Simulation summary

SevenNet-0 (machine-learned potential) predicts that K₃SbS₃ (R3m, No. 160) has a unit cell volume (hexagonal axes) of 679.9 Å³ and a number of formula units Z of 3.
r2SCAN meta-GGA gives LiLaIr₂H₆ (Fm-3m, No. 225) a unit cell volume (Z = 4) of 393.2 Å³.
SevenNet-0+D3(BJ) (machine-learned potential) gives Bi₃SbTe₆ (Pm, No. 6) a cell volume V (10 atoms) of 329.8 Å³.
r2SCAN0 gives MgNb₂O₆ (Pbcn, No. 60) a unit cell volume (36 atoms) of 400.7 Å³ and a volume per atom of 11.13 Å³.
r2SCAN meta-GGA gives open-framework Si (Si24) (Cmcm) a cell volume V of 519.6 Å³ and a number of atoms in the cell of 24.
OFR2 gives ordered Sn₀.₃Si₀.₇ (Imm2, No. 44) a volume of the conventional unit cell (20 atoms) of 474.8 Å³ and a volume per atom of 23.74 Å³.
PET-OMAD-S+D3(BJ) (machine-learned potential) gives Te₂P₂S (C2/m, No. 12) a unit cell volume of 209.5 Å³, a number of atoms in the cell of 10 and a volume per atom of 20.95 Å³.
GGA-PBEsol gives Ti₂WPd₃Ge₃ (Amm2, No. 38) a cell volume V of 271.9 Å³, a number of formula units Z of 2 and a volume per atom of 15.11 Å³.
GGA-PBEsol gives VMoB₂ (Cm, No. 8) a conventional cell volume of 306.2 Å³, a number of formula units Z of 8 and a volume per atom of 9.569 Å³.
PET-OMAD-S (machine-learned potential) predicts that InAl2N3 (Cm) has a cell volume V (24 atoms) of 289.4 Å³ and a volume per atom of 12.06 Å³.
r2SCAN meta-GGA gives LaAl₂Ge₂ (P-3m1, No. 164) a conventional cell volume of 112.5 Å³, a number of atoms in the cell of 5 and a volume per atom of 22.50 Å³.
PET-MAD-S 1.6 (machine-learned potential) gives Cu4ZrSnS6 (Cm) a unit cell volume (24 atoms) of 476.2 Å³.
GGA-PBE gives HfWAlC (P-6m2, No. 187) a unit-cell volume (8 atoms) of 119.1 Å³.
r2SCAN meta-GGA predicts that KAgSe (P4/nmm) has a cell volume (Z = 2) of 156.3 Å³.
GGA-PBE predicts that WIr₄Cu₅ (P4/mmm, No. 123) has a volume of the conventional unit cell (20 atoms) of 268.6 Å³.
r2SCAN meta-GGA predicts that Li₃Sc₂USe₆ (C2/m, No. 12) has a volume of the conventional unit cell of 529.0 Å³, a number of atoms in the cell of 24 and a volume per atom of 22.04 Å³.
HSE06 hybrid DFT predicts that Au4InSn3 (Pmm2) has a conventional cell volume of 181.0 Å³ and a number of atoms in the cell of 8.
r2SCAN meta-GGA predicts that CaGa₂Al (Pnma, No. 62) has a volume of the conventional unit cell of 337.3 Å³, a number of formula units Z of 4 and a volume per atom of 21.08 Å³.
r2SCAN meta-GGA predicts that Ti₅MnIr₆ (P2/m, No. 10) has a volume of the conventional unit cell of 176.9 Å³, a number of atoms in the cell of 12 and a volume per atom of 14.74 Å³.
GGA-PBE predicts that Nb₅AuGaB (Fmmm, No. 69) has a conventional cell volume of 1044 Å³ and a number of formula units Z of 8.
r2SCAN meta-GGA predicts that Cd2GeO4 (Fd-3m) has a unit cell volume (56 atoms) of 701.1 Å³.
MACE-MPA-0+D3(BJ) (machine-learned potential) predicts that BiSbNb₂Cl₁₆ (C2, No. 5) has a volume of the unit cell of 1158 Å³ and a number of formula units Z of 2.
r2SCAN meta-GGA gives Ag₅Au₄In (C2/m, No. 12) a volume of the conventional unit cell (20 atoms) of 355.4 Å³.
r2SCAN+rVV10 predicts that Hf₇Ta₂HgGa₂C₆Bi₂ (R-3m, No. 166) has a unit cell volume (hexagonal axes) of 990.6 Å³ and a number of atoms in the cell of 60.
PET-OMat-S (machine-learned potential) gives VTiGe2 (Immm) a unit-cell volume of 123.0 Å³ and a number of atoms in the cell of 8.
SevenNet-l3i5 (machine-learned potential) gives MoPb2 (P6222) (remark: doubtful: it relaxed to a cell whose proportions differ from the given one's by over 8%) a cell volume of 212.0 Å³ and a number of formula units Z of 3.
r2SCAN+rVV10 gives ordered In₀.₅Al₀.₅O (R-3m, No. 166) a conventional cell volume (hexagonal axes, 12 atoms) of 139.4 Å³.
GGA-PBEsol gives Na₄O₁₂I₃Br (R3, No. 146) a volume of the conventional unit cell (hexagonal axes) of 926.8 Å³ and a number of formula units Z of 3.
r2SCAN meta-GGA predicts that OsTeS (P213) has a unit cell volume of 222.1 Å³, a number of atoms in the cell of 12 and a volume per atom of 18.51 Å³.
SevenNet-0 (machine-learned potential) gives Ca₂AgCd (Fm-3m, No. 225) a volume of the unit cell (16 atoms) of 435.4 Å³ and a volume per atom of 27.21 Å³.
GGA-PBE gives α-MnTe (remark: doubtful) a volume of the unit cell (4 atoms) of 95.34 Å³.
r2SCAN+rVV10 gives InVTe₃ (P2₁/m, No. 11) a unit cell volume of 291.6 Å³ and a number of formula units Z of 2.